First-principles data

LiCaSb in Pnma by diffusion Monte Carlo on cohesion (with LDA's fixed nodes, against r2SCAN+rVV10) => cohesive energy correction ΔE_coh from diffusion quantum Monte Carlo -0.23 eV/atom